compound, symmetry, theory, result
AlAu₂In, "P4/mmm, tetragonal", r2SCAN, unit cell volume 73.36 Å³; number of formula units Z 1; volume per atom 18.34 Å³
hexagonal zinc telluride, "P6₃mc, hexagonal", r2SCAN, unit cell volume 114.4 Å³; number of formula units Z 2
Cr3Si-type triniobium aluminide, -, AM05, unit cell volume (8 atoms) 137.2 Å³; volume per atom 17.15 Å³
face-centered cubic palladium, -, GFN1-xTB (tight binding), unit cell volume (4 atoms) 63.33 Å³
columbite cobalt niobate, -, r2SCAN+D3, unit cell volume (Z = 4) 404.6 Å³
Al₂AgCuC₂O₂Cl₈, "P1, triclinic", HSE06+D3(BJ), unit cell volume 378.0 Å³; number of atoms in the cell 16; volume per atom 23.63 Å³
CuNi, "Pm3̄m, cubic", PBEsol, unit cell volume (2 atoms) 21.60 Å³
Cu₄ZrLi, "F4̄3m, cubic", optB88-vdW, unit cell volume 339.8 Å³; number of formula units Z 4
CoIrRuTa, "Pmmm, orthorhombic", r2SCAN, unit cell volume 55.23 Å³; number of atoms in the cell 4
δ-WN, P-6m2, r2SCAN, unit cell volume 20.36 Å³; number of atoms in the cell 2
columbite magnesium niobate, -, revPBE+D3, unit cell volume 410.0 Å³; number of formula units Z 4
Tc₂NbGe, "Fm3̄m, cubic", r2SCAN, unit cell volume 239.2 Å³; number of formula units Z 4
TlLuS₂, "R3̄m, rhombohedral", CHGNet 0.3.0 (machine-learned potential), unit cell volume (hexagonal axes) 307.3 Å³; number of atoms in the cell 12; volume per atom 25.60 Å³
Hg₃Cd₃Se₂S₄, "Cm, monoclinic", Stillinger-Weber (force field), unit cell volume (24 atoms) 621.7 Å³
ZnGeN2, P-6m2, PBE+D3(BJ), unit cell volume 51.66 Å³; number of atoms in the cell 4; volume per atom 12.91 Å³
WMn₃B₈, "Fmmm, orthorhombic", HISS, unit cell volume 421.4 Å³; number of formula units Z 4; volume per atom 8.779 Å³